First-principles data

Formula  Symmetry  System  Theory  α_V/3 (300 K) [ppm/°C]  Macroscopic Grüneisen parameter at 300 K  Constant-pressure heat capacity at 300 K [J/(mol K)]  Absolute entropy at 298.15 K [J/(mol K)]
zinc-blende BeSe  F-43m  at 12 GPa  PBEsol  3.522  0.645  36.76  39.92